At the PBE+D3(BJ) level, TiHfI₈ (P2) shows a volume of the conventional unit cell of 380.9 Å³, a number of formula units Z of 1 and a volume per atom of 38.09 Å³.

According to r²SCAN, CdBr₃ (C2) (remark: doubtful: it relaxed to a cell whose proportions differ from the given one's by over 8%) has a volume of the conventional unit cell (Z = 4) of 569.3 Å³.

According to r²SCAN, Y₆Si₃Te₂S (C2/m) has a volume of the unit cell of 620.0 Å³ and a number of atoms in the cell of 24.

According to r²SCAN, SrAuSn3 (I4mm) has a cell volume (10 atoms) of 278.0 Å³.

At the GGA-PBEsol level, Mn2CrGa (Fm-3m) shows a volume of the conventional unit cell of 181.6 Å³, a number of atoms in the cell of 16 and a volume per atom of 11.35 Å³.

At the r²SCAN level, strontium thiocyanate (C2/c) shows a volume of the conventional unit cell (28 atoms) of 545.7 Å³.

At the r²SCAN level, BeMn3Se4 (Cm) shows a cell volume of 366.4 Å³, a number of formula units Z of 2 and a volume per atom of 22.90 Å³.

At the GGA-PBE level, NbTa₄C₅ (R3̄m) shows a volume of the unit cell (hexagonal axes) of 336.4 Å³ and a number of formula units Z of 3.

According to r²SCAN, GaNb₄B (Cmcm) has a conventional cell volume of 367.9 Å³ and a number of atoms in the cell of 24.

According to r2SCAN+rVV10, AlLiRb₂Cl₆ (Fm3̄m) has a unit-cell volume (40 atoms) of 935.6 Å³.

According to r²SCAN, MnNi (R3̄m) (remark: doubtful) has a unit cell volume (hexagonal axes) of 62.23 Å³, a number of atoms in the cell of 6 and a volume per atom of 10.37 Å³.

At the r²SCAN level, beryllium silicon nitride (P3m1) shows a cell volume (4 atoms) of 29.88 Å³ and a volume per atom of 7.470 Å³.